{"compound": "Rb4Ni7In2", "space_group": "R-3m", "method": "DFT-PBE", "conventional cell volume (hexagonal axes, Z = 3) [Å³]": 962.1}